Computed values

At the DFT-r2SCAN level, La2Cu3Sn [Fmmm] shows an average Bader volume of La of 23.6 Å³, an average Bader volume of Cu of 20.5 Å³ and an average Bader volume of Sn of 31.0 Å³.

At the DFT-r2SCAN level, the calcium rhodium boride CaRh4B [P6/mmm, #191] shows an average Bader volume of Ca of 12.9 Å³, an average Bader volume of Rh of 17.7 Å³ and an average Bader volume of B of 6.9 Å³.

According to DFT-r2SCAN, YNi9Si3 [C2/m] has an average Bader volume of Y of 13.1 Å³, an average Bader volume of Ni of 11.8 Å³ and an average Bader volume of Si of 11.3 Å³.

At the DFT-r2SCAN level, the magnesium palladium silicide Mg6Pd16Si7 [Fm-3m, #225] shows an average Bader volume of Mg of 6.1 Å³, an average Bader volume of Pd of 19.5 Å³ and an average Bader volume of Si of 12.4 Å³.

At the DFT-r2SCAN level, Sc2Pd4InSn intermetallic [R-3m, #166] shows an average Bader volume of Sc of 10.5 Å³, an average Bader volume of Pd of 20.4 Å³, an average Bader volume of In of 17.8 Å³ and an average Bader volume of Sn of 19.3 Å³.

According to DFT-r2SCAN, cubic antiperovskite Mg3AsN has an average Bader volume of Mg of 5.6 Å³, an average Bader volume of As of 38.3 Å³ and an average Bader volume of N of 19.4 Å³.

According to DFT-r2SCAN, the calcium iron nitride Ca3Fe3N5 [P-1, #2] has an average Bader volume of Ca of 12.6 Å³, an average Bader volume of Fe of 9.9 Å³ and an average Bader volume of N of 15.7 Å³.

According to r2SCAN+U, the calcium zinc manganese fluoride CaZn2MnF8 [I-4, #82] has an average Bader volume of Ca of 10.9 Å³, an average Bader volume of Zn of 9.5 Å³, an average Bader volume of Mn of 9.8 Å³ and an average Bader volume of F of 13.1 Å³.

According to DFT-r2SCAN, the barium gold germanide Ba2Au5Ge2 [P4/mmm, #123] has an average Bader volume of Ba of 27.9 Å³, an average Bader volume of Au of 30.7 Å³ and an average Bader volume of Ge of 18.6 Å³.

At the r2SCAN+rVV10 level, the potassium yttrium zinc chloride KYZnCl6 [P-31c, #163] shows an average Bader volume of K of 21.5 Å³, an average Bader volume of Y of 13.9 Å³, an average Bader volume of Zn of 10.4 Å³ and an average Bader volume of Cl of 33.6 Å³.

At the DFT-r2SCAN level, the barium actinium bismuth oxide BaAcBiO4 [Imma, #74] shows an average Bader volume of Ba of 30.3 Å³, an average Bader volume of Bi of 19.4 Å³, an average Bader volume of Ac of 22.9 Å³ and an average Bader volume of O of 18.3 Å³.

According to DFT-r2SCAN, the strontium manganese palladium antimonide Sr2MnPd3Sb4 [P-4m2, #115] has an average Bader volume of Sr of 19.8 Å³, an average Bader volume of Mn of 16.0 Å³, an average Bader volume of Pd of 23.1 Å³ and an average Bader volume of Sb of 28.2 Å³.

According to DFT-r2SCAN, Y3Ni3Zn intermetallic [Cmcm, #63] has an average Bader volume of Y of 16.6 Å³, an average Bader volume of Ni of 20.9 Å³ and an average Bader volume of Zn of 18.9 Å³.

According to r2SCAN+U, NiFe3Sb2(PO4)6 [R3, #146] has an average Bader volume of Ni of 8.9 Å³, an average Bader volume of Fe of 7.6 Å³, an average Bader volume of Sb of 16.8 Å³, an average Bader volume of P of 2.9 Å³ and an average Bader volume of O of 15.4 Å³.

At the r2SCAN+rVV10 level, C5H8AgBrN2 [C2/c, #15] shows an average Bader volume of Ag of 21.5 Å³, an average Bader volume of C of 9.4 Å³, an average Bader volume of N of 12.3 Å³, an average Bader volume of H of 6.7 Å³ and an average Bader volume of Br of 36.6 Å³.

According to DFT-r2SCAN, the yttrium nickel antimonide YNi4Sb2 [P42/mnm, #136] has an average Bader volume of Y of 15.1 Å³, an average Bader volume of Ni of 13.1 Å³ and an average Bader volume of Sb of 22.5 Å³.

According to DFT-r2SCAN, Li5Mg7 [C2/m] has an average Bader volume of Li of 4.2 Å³ and an average Bader volume of Mg of 32.8 Å³.

According to DFT-r2SCAN, Na8EuSn6 [P21/m] has an average Bader volume of Na of 12.7 Å³, an average Bader volume of Eu of 23.6 Å³ and an average Bader volume of Sn of 57.2 Å³.

At the DFT-r2SCAN level, GaAl5 intermetallic [Cmmm, #65] shows an average Bader volume of Ga of 20.0 Å³ and an average Bader volume of Al of 15.2 Å³.

At the DFT-r2SCAN level, Ti6MoAl5 intermetallic [Cmmm, #65] shows an average Bader volume of Ti of 12.4 Å³, an average Bader volume of Mo of 22.6 Å³ and an average Bader volume of Al of 18.9 Å³.

At the r2SCAN+U+rVV10 level, the sodium iron bromide NaFe2Br6 [C2, #5] shows an average Bader volume of Na of 9.4 Å³, an average Bader volume of Fe of 13.7 Å³ and an average Bader volume of Br of 39.4 Å³.

According to DFT-r2SCAN, Li4VN3 [Ibca] has an average Bader volume of Li of 3.0 Å³, an average Bader volume of V of 8.1 Å³ and an average Bader volume of N of 18.3 Å³.

At the r2SCAN+rVV10 level, the cesium cadmium neptunium telluride CsCdNpTe3 [Cmcm, #63] shows an average Bader volume of Cs of 39.7 Å³, an average Bader volume of Cd of 22.6 Å³, an average Bader volume of Np of 23.8 Å³ and an average Bader volume of Te of 47.8 Å³.

According to DFT-r2SCAN, Ba2Pd6GeB [R-3m, #166] has an average Bader volume of Ba of 24.1 Å³, an average Bader volume of Pd of 20.1 Å³, an average Bader volume of Ge of 18.4 Å³ and an average Bader volume of B of 7.4 Å³.

According to DFT-r2SCAN, CoRuGa2 intermetallic [P4/mmm, #123] has an average Bader volume of Co of 12.2 Å³, an average Bader volume of Ru of 16.2 Å³ and an average Bader volume of Ga of 11.2 Å³.

At the r2SCAN+U level, MgMn5O9F [P1, #1] shows an average Bader volume of Mg of 4.8 Å³, an average Bader volume of Mn of 7.7 Å³, an average Bader volume of O of 14.1 Å³ and an average Bader volume of F of 14.8 Å³.

At the r2SCAN+rVV10 level, PtTeBr2 [P-1, #2] shows an average Bader volume of Pt of 21.2 Å³, an average Bader volume of Te of 23.9 Å³ and an average Bader volume of Br of 31.1 Å³.

At the DFT-r2SCAN level, NiIr2Zn intermetallic [Cm, #8] shows an average Bader volume of Ni of 10.6 Å³, an average Bader volume of Ir of 16.0 Å³ and an average Bader volume of Zn of 10.1 Å³.

According to r2SCAN+rVV10, C6H13Cl3CoN2 [P21, #4] has an average Bader volume of N of 8.5 Å³, an average Bader volume of H of 5.6 Å³, an average Bader volume of Co of 11.9 Å³, an average Bader volume of C of 8.0 Å³ and an average Bader volume of Cl of 32.4 Å³.

According to DFT-r2SCAN, the rubidium scandium oxide RbScO2 [R-3m, #166] has an average Bader volume of Rb of 20.5 Å³, an average Bader volume of Sc of 8.7 Å³ and an average Bader volume of O of 14.7 Å³.

At the DFT-r2SCAN level, Li7Cu2N3 [R-3m] shows an average Bader volume of Li of 3.3 Å³, an average Bader volume of Cu of 21.7 Å³ and an average Bader volume of N of 20.6 Å³.

At the r2SCAN+rVV10 level, ordered Na2Se0.8S0.2 [I4/m, #87] shows an average Bader volume of Na of 10.5 Å³, an average Bader volume of Se of 55.0 Å³ and an average Bader volume of S of 49.8 Å³.